DFT results

When a substitutional Ti impurity at the Ta site (TiTa) in alumotantite (aluminium tantalate) is calculated with r2SCAN with HSE06 band edges (remark: further charges may be stable), the number of unpaired electrons (q = 0) is 1, the number of unpaired electrons (q = -1) is 0.00 and the number of unpaired electrons (q = -2) is 1.
We ran r2SCAN with HSE06 band edges on interstitial Cr in tetragonal PbTiO3 (P4mm) (remark: further charges may be stable) and found that its number of unpaired electrons (q = +6) is 2, its number of unpaired electrons (q = +4) is 2, its number of unpaired electrons (q = +3) is 3, its number of unpaired electrons (q = +2) is 4 and its number of unpaired electrons (q = 0) is 2.
When a substitutional N impurity at the O site (NO) in Ba6SnNb4O18 (R-3m) (Wyck. 18h, x/a = 0.16, y/b = 0.84, z/c = 0.69) is calculated with r2SCAN with HSE06 band edges, the number of unpaired electrons (q = +2) is 1, the number of unpaired electrons (q = 0) is 1 and the number of unpaired electrons (q = -1) is 0.00.
When an Al-on-S antisite (AlS) in MgAl2S4 (magnesium thioaluminate) (Pnma) (multiplicity 4, Wyckoff letter c, fractional position 0.07, 0.25, 0.77) is calculated with r2SCAN with HSE06 band edges (remark: further charges may be stable), the number of unpaired electrons (q = +3) is 0.00, the number of unpaired electrons (q = +2) is 1, the number of unpaired electrons (q = +1) is 0.00, the number of unpaired electrons (q = 0) is 1, the number of unpaired electrons (q = -1) is 0.00 and the number of unpaired electrons (q = -2) is 1.
We ran r2SCAN with HSE06 band edges on a substitutional N impurity at the O site (NO) in Li2GeO3 (lithium metagermanate) (Cmc2_1) (site 4a: 0 0.37 0.86) (remark: further charges may be stable) and found that its number of unpaired electrons (q = 0) is 1 and its number of unpaired electrons (q = -1) is 0.00.
We ran r2SCAN with HSE06 band edges on a substitutional F impurity at the O site (FO) in SrWO4 (strontium tungstate) (P4/nbm) (remark: further charges may be stable) and found that its number of unpaired electrons (q = +1) is 0.00 and its number of unpaired electrons (q = 0) is 1.